Within PBE0, a substitutional nitrogen impurity at the oxygen site in zircon-type ZrSiO4 (remark: N_O(+5) can rearrange into a lower defect; N_O(+5) may not be converged; the host may rearrange around N_O(+4); the host may rearrange around N_O(+5)) is found to have a trap level Et − Ev (5+/4+) of 1.18 eV.